We ran HSE06 hybrid DFT on KPb2Rb3Zn2 (Pm, no. 6) and found that its calculated bandgap is 0.47 eV.